Computed values

Calculations on Hf2V3Co [R-3m, no. 166] with PBEsol yield a formation energy from the elements of -0.20 eV per atom. With AM05, we obtain for CoPtNi6Si8 [Pm, no. 6] (remark: doubtful: it includes the strain energy of another functional's geometry) a formation energy from the elements of -0.63 eV per atom. With r2SCAN, we obtain for Ni2InGe [P21/m, no. 11] a formation energy from the elements of -0.20 eV per atom. With PET-MAD-S 1.6 (machine-learned potential), we obtain for Ba2CaMgCd2N2As2 [Cm, no. 8] a formation energy from the elements of -0.74 eV per atom. Calculations on Sr2Ca2Mg2P2BiSb [Cm, no. 8] with PBEsol yield a formation energy from the elements of -0.98 eV per atom. Calculations on MnPd [Pm-3m] with BEEF-vdW yield a formation energy from the elements of -0.38 eV per atom. With PBEsol, we obtain for Hf4Pt4InGaSb2 [I-4] a formation energy from the elements of -0.95 eV per atom. Calculations on Na6PtF12 [P-1, no. 2] with r2SCAN yield a formation energy from the elements of -2.31 eV per atom. Calculations on Ti2Rh9Zn [P4/mmm, no. 123] with r2SCAN yield a formation energy from the elements of -0.50 eV per atom. With r2SCAN, we obtain for Ti3PdPt2In2Al [Amm2, no. 38] a formation energy from the elements of -0.74 eV per atom. With r2SCAN, we obtain for CsTaF6 [R-3m, no. 166] a formation energy from the elements of -3.51 eV per atom. With MACE-MPA-0 (machine-learned potential), we obtain for Ni2AuIn [P4/mmm, no. 123] a formation energy from the elements of -0.08 eV per atom.